DFT results

[PBEsol] ScY2AlGaN5 [Cm]: transverse speed of sound in a polycrystal = 3.048 km/s, elastic Debye temperature = 426.1 K